Crystal	Space group	Theory	Formation energy per atom [eV/atom]
PbFr2Cl4	#139	r2SCAN+rVV10	-1.92